DFT results

- Sb7O5F11 (space group C2): DFT (r2SCAN) computed smallest direct gap including spin–orbit coupling (SOC) 4.27 eV
- CsTl2ScF6 (space group P21/c): DFT (r2SCAN) computed smallest direct gap including spin–orbit coupling (SOC) 4.51 eV